DFT results

Sn3SiS4Se4 (space group P2/m), +1.5% biaxial strain in the (100) plane
functional: rev-vdW-DF2
volume: 24.1 Å³/atom